Simulation summary

DFT (r2SCAN) run on η-Ta2N3, point defect O_i finished: single-atom oxygen binding energy in the host = -1.00 eV, ΔV_rel(O_i) = 12.7 Å3, change in the cell's net magnetic moment due to a single oxygen interstitial = 0.00 Bohr magnetons